| Formula | Symmetry | Case | Theory | Remark | Result |
|---|---|---|---|---|---|
| amorphous Hf0.65Al0.2Si0.15O0.76N0.76 | - | - | r²SCAN+rVV10 | a learned potential made the glass | density 8.03 g/cm³ |
| RhCaO6I | P312 | - | LAK | - | volume 13.1 Å³/atom |
| Ca6Ge2O | Fm-3m | - | HSE06 + spin-orbit coupling | - | undoped Seebeck coefficient (600 K) -502 μV/K; undoped Seebeck coefficient (900 K) -353 μV/K |
| MgAl2Se4 (magnesium aluminum selenide) | R-3m | 2D slab, 1-layer | rVV10 | - | cleavage energy 0.30 J/m2 |
| Zn2CaTeO6 | R3 | at 300 kelvin | r2SCAN meta-GGA | - | frequency below which heat is carried in 100 nm grains (50%) 65 cm-1; frequency below which heat is carried in 100 nm grains (90%) 264 cm-1 |
| intermetallic DyCr4Al8 | I4/mmm | - | r2SCAN meta-GGA | - | bulk modulus 98 GPa |
| V5F11 (vanadium fluoride) | P2_1/c | - | r²SCAN+U | - | nearest neighbours (V–F) 1.89 Å |
| CeLaLi2O2Se2 | P4mm | - | r2SCAN meta-GGA | - | volume 18.8 Å³/atom |
| CaAg4Cl6 | Cm | - | r²SCAN+rVV10 shifted to the HSE06 gap | - | refractive index at long wavelengths 1.94; electronic permittivity 3.76; refractive index at 589 nm 1.99; birefringence at long wavelengths 0.053; birefringence at 589 nm 0.062; Abbe number 28 |
| Ni(111) [Fm-3m]/Pr2O3(0001) [P-3m1] contact | - | - | r²SCAN+rVV10 with HSE06 band edges | this method failed a lab check: a barrier's change between two metals on one substrate; 4f levels left out | electron barrier 1.89 eV; hole barrier 3.31 eV |
| RbNa2TmF6 | R3 | interstitial F | HSE06 hybrid DFT | 4f levels left out | transition level above valence band (+1/0) 0.26 eV; transition level below conduction band (+1/0) 8.26 eV; transition level above valence band (0/-1) 2.24 eV; transition level below conduction band (0/-1) 6.29 eV |
| Li2Cd2O3 (lithium cadmium oxide) | C2/m | - | r2SCAN meta-GGA | - | shear modulus 40 GPa; Young's modulus 102 GPa |
| Zn2Cd2TeSe3 | C2 | hole transport | r²SCAN + spin-orbit coupling | - | Seebeck coefficient at 900 K (doping 1e+18 per cm³) 656 μV/K; Seebeck coefficient at 900 K (doping 1e+19 per cm³) 460 μV/K; Seebeck coefficient at 900 K (doping 1e+20 per cm³) 270 μV/K; Seebeck coefficient at 900 K (doping 1e+21 per cm³) 117 μV/K |
| intermetallic Sc6Co2Sn | Immm | - | r2SCAN meta-GGA | - | shear modulus 43 GPa; Young's modulus 108 GPa |
| Ca3Zr2SnN6 | C2/m | - | r2SCAN meta-GGA | - | rms displacement at 298 K (Ca, a) 0.068 Å; rms displacement at 298 K (Ca, b) 0.067 Å; rms displacement at 298 K (Ca, c) 0.067 Å; rms displacement at 298 K (Zr, a) 0.065 Å; rms displacement at 298 K (Zr, b) 0.065 Å; rms displacement at 298 K (Zr, c) 0.062 Å |
| Sc2Te (scandium telluride) | Pnma | - | r2SCAN meta-GGA | - | vibrational free energy (50 K) 29 meV/atom; vibrational free energy (100 K) 25 meV/atom; vibrational free energy (200 K) 6 meV/atom; vibrational free energy (298 K) -25 meV/atom; vibrational free energy (600 K) -161 meV/atom; vibrational free energy (1000 K) -402 meV/atom |